DFT results

HSE06 run on Sc2TiTe4 in Cmmm, on the lattice of Sc2HfTe4 finished: density of states within about 0.2 eV of the Fermi level = 0.256 states/eV per atom, spin polarisation near the Fermi level = 44.72 %, largest spin moment on one atom = 1.313 μB